{"compound": "Na4ZnTeO6", "space_group": "C2", "method": "HSE06 with spin-orbit coupling", "conduction-band-edge spin splitting calculated with HSE06 [meV]": 0.000, "bandgap calculated using HSE06 with SOC [eV]": 4.09, "HSE06 spin splitting at the valence band maximum [meV]": 11, "CBM Rashba splitting coefficient calculated with HSE06 [eV Å]": 0.00, "E_g^dir − E_g (HSE06+SOC) [eV]": 0.07, "valence-band-edge valley splitting calculated with HSE06 [meV]": 11}
{"compound": "AgBiHgI6", "space_group": "P312, no. 149", "method": "HSE06 with spin-orbit coupling", "conduction-band-edge spin splitting calculated with HSE06 [meV]": 442, "bandgap calculated using HSE06 with SOC [eV]": 0.42, "HSE06 spin splitting at the valence band maximum [meV]": 106, "E_g^dir − E_g (HSE06+SOC) [eV]": 0.30, "valence-band-edge valley splitting calculated with HSE06 [meV]": 106}
{"compound": "BiTaBr2F6", "space_group": "C2, no. 5", "method": "HSE06 with spin-orbit coupling", "conduction-band-edge spin splitting calculated with HSE06 [meV]": 780, "bandgap calculated using HSE06 with SOC [eV]": 3.19, "HSE06 spin splitting at the valence band maximum [meV]": 138, "E_g^dir − E_g (HSE06+SOC) [eV]": 0.01, "valence-band-edge valley splitting calculated with HSE06 [meV]": 138}
{"compound": "AuSbTe", "space_group": "C2/c", "method": "HSE06 with spin-orbit coupling", "conduction-band-edge spin splitting calculated with HSE06 [meV]": 0.000, "bandgap calculated using HSE06 with SOC [eV]": 0.46, "HSE06 spin splitting at the valence band maximum [meV]": 0.000, "CBM Rashba splitting coefficient calculated with HSE06 [eV Å]": 0.00, "α_R (VBM, HSE06) [eV Å]": 0.00, "E_g^dir − E_g (HSE06+SOC) [eV]": 0.37}
{"compound": "TlBiF4", "space_group": "P21/m, no. 11", "method": "HSE06 with spin-orbit coupling", "conduction-band-edge spin splitting calculated with HSE06 [meV]": 0.000, "bandgap calculated using HSE06 with SOC [eV]": 4.57, "HSE06 spin splitting at the valence band maximum [meV]": 0.000, "CBM Rashba splitting coefficient calculated with HSE06 [eV Å]": 0.00, "α_R (VBM, HSE06) [eV Å]": 0.00, "E_g^dir − E_g (HSE06+SOC) [eV]": 0.07}
{"compound": "K2Bi2Ta2WO12", "space_group": "R-3", "method": "HSE06 with spin-orbit coupling", "conduction-band-edge spin splitting calculated with HSE06 [meV]": 0.000, "bandgap calculated using HSE06 with SOC [eV]": 3.49, "HSE06 spin splitting at the valence band maximum [meV]": 0.000, "CBM Rashba splitting coefficient calculated with HSE06 [eV Å]": 0.00, "linear spin-splitting coefficient at the valence band maximum (HSE06) [eV Å]": 0.00, "E_g^dir − E_g (HSE06+SOC) [eV]": 0.00}
{"compound": "Bi2GeTe4", "space_group": "R-3m, no. 166", "method": "HSE06 with spin-orbit coupling", "conduction-band-edge spin splitting calculated with HSE06 [meV]": 0.000, "bandgap calculated using HSE06 with SOC [eV]": 0.09, "HSE06 spin splitting at the valence band maximum [meV]": 0.000, "CBM Rashba splitting coefficient calculated with HSE06 [eV Å]": 0.00, "α_R (VBM, HSE06) [eV Å]": 0.00, "E_g^dir − E_g (HSE06+SOC) [eV]": 0.01, "measured": "band gap = 0.19 eV (trigonal)"}